Simulation summary

| formula | symmetry | system | functional | remark | result |
|---|---|---|---|---|---|
| sinoite (disilicon dinitride oxide) | - | O interstitial | r²SCAN with HSE06 band edges | further charges may be stable | ZPL position for electron capture by a center of charge 0 3.53 eV; lattice reorganization energy λ (e⁻ capture, initial q = 0) 3.79 eV |
| monoclinic As1 Bi2 Ca6 P1 | P2_1/c | Bi vacancy | r²SCAN+rVV10 with HSE06 band edges | - | zero-phonon line for hole capture in charge state +1 0.71 eV; structural relaxation energy after a defect of charge +1 captures a hole 0.32 eV; mean phonon energy of the q → q + 1 hole-capture transition with q = +1 21 meV; Huang–Rhys factor S (lower bound, hole capture, q = +1) 14.9; classical barrier ΔE_b for non-radiative hole capture in the +1 charge state 0.12 eV; emission maximum assuming radiative hole capture by a center of charge +1 0.39 eV |
| tetragonal strontium calcium selenide SrCaSe2 | P4/nmm | Li substituting for Sr | r²SCAN+rVV10 with HSE06 band edges | further charges may be stable | ZPL position for electron capture by a center of charge 0 2.55 eV; lattice reorganization energy λ (e⁻ capture, initial q = 0) 0.37 eV; average vibrational quantum for electron capture by a centre of charge 0 23 meV; Huang–Rhys factor (lower bound) for electron capture in the 0 charge state 16.2; classical CC-diagram barrier to nonradiative electron trapping by a defect of charge 0 3.19 eV; E_em (radiative e⁻ capture, initial charge 0) 2.18 eV |
| hexagonal AcCl3 (actinium trichloride) | P6_3/m | O substituting for Cl | r²SCAN+rVV10 with HSE06 band edges | - | ZPL position for electron capture by a center of charge 0 4.67 eV; lattice reorganization energy λ (e⁻ capture, initial q = 0) 1.71 eV; average vibrational quantum for electron capture by a centre of charge 0 20 meV; Huang–Rhys factor (lower bound) for electron capture in the 0 charge state 85.5; classical CC-diagram barrier to nonradiative electron trapping by a defect of charge 0 1.28 eV; E_em (radiative e⁻ capture, initial charge 0) 2.96 eV |
| xenotime YPO4 | I41/amd | interstitial Y | r²SCAN with HSE06 band edges | - | ZPL position for electron capture by a center of charge +2 3.96 eV; lattice reorganization energy λ (e⁻ capture, initial q = +2) 2.18 eV; average vibrational quantum for electron capture by a centre of charge +2 31 meV; classical CC-diagram barrier to nonradiative electron trapping by a defect of charge +2 0.36 eV; E_em (radiative e⁻ capture, initial charge +2) 1.78 eV; spectral width of the emission at T = 300 K (e⁻ capture, initial q = +2) 0.83 eV |
| Y3IrO6 | R-3 | Ir vacancy, site 3a at 0 0 0 | r²SCAN with HSE06 band edges | further charges may be stable | ZPL position for electron capture by a center of charge -2 2.34 eV; lattice reorganization energy λ (e⁻ capture, initial q = -2) 0.74 eV; average vibrational quantum for electron capture by a centre of charge -2 70 meV; Huang–Rhys factor (lower bound) for electron capture in the -2 charge state 10.6; classical CC-diagram barrier to nonradiative electron trapping by a defect of charge -2 0.85 eV; E_em (radiative e⁻ capture, initial charge -2) 1.59 eV |
| trigonal barium strontium oxide BaSr2O3 | P-3m1 | O interstitial | r²SCAN with HSE06 band edges | further charges may be stable | zero-phonon line for hole capture in charge state -2 2.24 eV; structural relaxation energy after a defect of charge -2 captures a hole 1.17 eV; mean phonon energy of the q → q + 1 hole-capture transition with q = -2 23 meV; Huang–Rhys factor S (lower bound, hole capture, q = -2) 50.1; classical barrier ΔE_b for non-radiative hole capture in the -2 charge state 0.25 eV; emission maximum assuming radiative hole capture by a center of charge -2 1.08 eV |
| monoclinic Cd2 H2 O6 S1 | C2/c | O interstitial | r²SCAN with HSE06 band edges | - | zero-phonon line for hole capture in charge state -2 2.67 eV; structural relaxation energy after a defect of charge -2 captures a hole 1.02 eV; mean phonon energy of the q → q + 1 hole-capture transition with q = -2 49 meV; Huang–Rhys factor S (lower bound, hole capture, q = -2) 20.8; classical barrier ΔE_b for non-radiative hole capture in the -2 charge state 0.68 eV; emission maximum assuming radiative hole capture by a center of charge -2 1.66 eV |
| triclinic gallium aluminum oxide Ga3AlO6 | P-1 | N substituting for O, Wyckoff position 2i (0.45, 0.35, 0.94) | r²SCAN with HSE06 band edges | further charges may be stable | ZPL position for electron capture by a center of charge 0 2.70 eV; lattice reorganization energy λ (e⁻ capture, initial q = 0) 1.20 eV; average vibrational quantum for electron capture by a centre of charge 0 66 meV; Huang–Rhys factor (lower bound) for electron capture in the 0 charge state 18.3; classical CC-diagram barrier to nonradiative electron trapping by a defect of charge 0 0.47 eV; E_em (radiative e⁻ capture, initial charge 0) 1.50 eV |
| rhombohedral InF3 (indium(III) fluoride) | R-3c | Mg substituting for In | r²SCAN with HSE06 band edges | further charges may be stable | ZPL position for electron capture by a center of charge 0 3.47 eV; lattice reorganization energy λ (e⁻ capture, initial q = 0) 2.05 eV; average vibrational quantum for electron capture by a centre of charge 0 37 meV; Huang–Rhys factor (lower bound) for electron capture in the 0 charge state 55.5; classical CC-diagram barrier to nonradiative electron trapping by a defect of charge 0 0.25 eV; E_em (radiative e⁻ capture, initial charge 0) 1.42 eV |
| monoclinic strontium scandium aluminum oxide Sr6Sc2Al4O15 | C2 | Li substituting for Sr, on the 4c site with fractional coordinates (0.17, 0.53, 0.5) | r²SCAN with HSE06 band edges | - | ZPL position for electron capture by a center of charge 0 4.45 eV; lattice reorganization energy λ (e⁻ capture, initial q = 0) 1.24 eV; average vibrational quantum for electron capture by a centre of charge 0 62 meV; Huang–Rhys factor (lower bound) for electron capture in the 0 charge state 19.8; classical CC-diagram barrier to nonradiative electron trapping by a defect of charge 0 2.08 eV; E_em (radiative e⁻ capture, initial charge 0) 3.21 eV |
| orthorhombic silicon diselenide | - | As substituting for Se | HSE06 hybrid DFT | - | zero-phonon line for hole capture in charge state -1 1.61 eV; structural relaxation energy after a defect of charge -1 captures a hole 0.31 eV; mean phonon energy of the q → q + 1 hole-capture transition with q = -1 51 meV; classical barrier ΔE_b for non-radiative hole capture in the -1 charge state 1.36 eV; emission maximum assuming radiative hole capture by a center of charge -1 1.30 eV; PL FWHM (300 K, hole capture, initial charge -1) 0.34 eV |
| chalcopyrite MgSnSb2 | - | Sn interstitial | r²SCAN+rVV10 with HSE06 band edges | further charges may be stable | ZPL position for electron capture by a center of charge +2 0.53 eV; lattice reorganization energy λ (e⁻ capture, initial q = +2) 0.20 eV; E_em (radiative e⁻ capture, initial charge +2) 0.33 eV; spectral width of the emission at T = 300 K (e⁻ capture, initial q = +2) 0.24 eV |
| tetragonal zinc beryllium sulfide Zn4BeS5 | I-4m2 | H in an interstitial position | r²SCAN with HSE06 band edges | - | ZPL position for electron capture by a center of charge 0 1.99 eV; lattice reorganization energy λ (e⁻ capture, initial q = 0) 0.92 eV; average vibrational quantum for electron capture by a centre of charge 0 25 meV; Huang–Rhys factor (lower bound) for electron capture in the 0 charge state 36.4; classical CC-diagram barrier to nonradiative electron trapping by a defect of charge 0 0.31 eV; E_em (radiative e⁻ capture, initial charge 0) 1.07 eV |
| M-type lutetium tantalate | C2/c | Ti substituting for Ta | r²SCAN with HSE06 band edges | - | ZPL position for electron capture by a center of charge 0 4.69 eV; lattice reorganization energy λ (e⁻ capture, initial q = 0) 1.19 eV; average vibrational quantum for electron capture by a centre of charge 0 53 meV; Huang–Rhys factor (lower bound) for electron capture in the 0 charge state 22.4; classical CC-diagram barrier to nonradiative electron trapping by a defect of charge 0 2.57 eV; E_em (radiative e⁻ capture, initial charge 0) 3.50 eV |
| monoclinic strontium tungsten oxide Sr3W2O9 | C2/c | Cl substituting for O, 8f site, fractional coordinates 0.16, 0.01, 0.41 | r²SCAN with HSE06 band edges | further charges may be stable | zero-phonon line for hole capture in charge state 0 3.47 eV; structural relaxation energy after a defect of charge 0 captures a hole 0.95 eV; mean phonon energy of the q → q + 1 hole-capture transition with q = 0 75 meV; Huang–Rhys factor S (lower bound, hole capture, q = 0) 12.6; classical barrier ΔE_b for non-radiative hole capture in the 0 charge state 1.67 eV; emission maximum assuming radiative hole capture by a center of charge 0 2.52 eV |